Computed values

We ran r2SCAN on PdCr2S4 (space group Fd-3m, No. 227) and found that its volume-normalized absorption cross section of a small nanosphere in water (400–700 nm) is 12 μm²/μm³ and its volume-normalized absorption cross section of a small nanosphere in water (700–1350 nm) is 13 μm²/μm³. When Cu2ScSb2O4Se2 (space group I4/mmm, No. 139) is calculated with r²SCAN+rVV10, the volume-normalized absorption cross section of a small nanosphere in water (400–700 nm) is 7.9 μm²/μm³ and the volume-normalized absorption cross section of a small nanosphere in water (700–1350 nm) is 9.4 μm²/μm³. When LaPt2Zn5 (space group Immm) is calculated with r2SCAN, the volume-normalized absorption cross section of a small nanosphere in water (400–700 nm) is 22 μm²/μm³ and the volume-normalized absorption cross section of a small nanosphere in water (700–1350 nm) is 3.2 μm²/μm³. When Ca6Sb2ON (space group Fm-3m, No. 225) is calculated with r2SCAN, the volume-normalized absorption cross section of a small nanosphere in water (400–700 nm) is 4.3 μm²/μm³ and the volume-normalized absorption cross section of a small nanosphere in water (700–1350 nm) is 13 μm²/μm³. When Zr2Ta2Rh (space group I4/mmm, No. 139) is calculated with r2SCAN, the volume-normalized absorption cross section of a small nanosphere in water (400–700 nm) is 14 μm²/μm³ and the volume-normalized absorption cross section of a small nanosphere in water (700–1350 nm) is 4.0 μm²/μm³. We ran r2SCAN on Ti4CuZn (space group P4/mmm, No. 123) and found that its volume-normalized absorption cross section of a small nanosphere in water (400–700 nm) is 15 μm²/μm³ and its volume-normalized absorption cross section of a small nanosphere in water (700–1350 nm) is 4.1 μm²/μm³. When YRuZn2 (space group P21/m, No. 11) is calculated with r2SCAN, the volume-normalized absorption cross section of a small nanosphere in water (400–700 nm) is 18 μm²/μm³ and the volume-normalized absorption cross section of a small nanosphere in water (700–1350 nm) is 4.5 μm²/μm³. We ran r2SCAN on Ni3As2Se2 (space group C2/m, No. 12) and found that its volume-normalized absorption cross section of a small nanosphere in water (400–700 nm) is 17 μm²/μm³ and its volume-normalized absorption cross section of a small nanosphere in water (700–1350 nm) is 4.0 μm²/μm³. We ran r2SCAN on TiPt5Sb (space group P4/mmm, No. 123) and found that its volume-normalized absorption cross section of a small nanosphere in water (400–700 nm) is 8.0 μm²/μm³ and its volume-normalized absorption cross section of a small nanosphere in water (700–1350 nm) is 2.4 μm²/μm³. When Ca6AgGa (space group I4/mmm, No. 139) is calculated with r2SCAN, the volume-normalized absorption cross section of a small nanosphere in water (400–700 nm) is 58 μm²/μm³ and the volume-normalized absorption cross section of a small nanosphere in water (700–1350 nm) is 5.0 μm²/μm³. When BaEuPBr (space group R3m, No. 160) is calculated with r²SCAN+rVV10, the volume-normalized absorption cross section of a small nanosphere in water (400–700 nm) is 8.3 μm²/μm³ and the volume-normalized absorption cross section of a small nanosphere in water (700–1350 nm) is 2.8 μm²/μm³. We ran r2SCAN on WPd2Ag (space group P4/mmm, No. 123) and found that its volume-normalized absorption cross section of a small nanosphere in water (400–700 nm) is 13 μm²/μm³ and its volume-normalized absorption cross section of a small nanosphere in water (700–1350 nm) is 4.5 μm²/μm³. We ran r2SCAN on Sc3InB4 (space group Pmmm) and found that its volume-normalized absorption cross section of a small nanosphere in water (400–700 nm) is 15 μm²/μm³ and its volume-normalized absorption cross section of a small nanosphere in water (700–1350 nm) is 8.2 μm²/μm³. When YMg4Ag (space group P-62m, No. 189) is calculated with r2SCAN, the volume-normalized absorption cross section of a small nanosphere in water (400–700 nm) is 19 μm²/μm³ and the volume-normalized absorption cross section of a small nanosphere in water (700–1350 nm) is 4.4 μm²/μm³. When La2Ni2Pd5In (space group P4/mbm, No. 127) is calculated with r2SCAN, the volume-normalized absorption cross section of a small nanosphere in water (400–700 nm) is 15 μm²/μm³ and the volume-normalized absorption cross section of a small nanosphere in water (700–1350 nm) is 4.6 μm²/μm³. We ran r2SCAN on Re2P (space group Pnma) and found that its volume-normalized absorption cross section of a small nanosphere in water (400–700 nm) is 7.1 μm²/μm³ and its volume-normalized absorption cross section of a small nanosphere in water (700–1350 nm) is 3.7 μm²/μm³.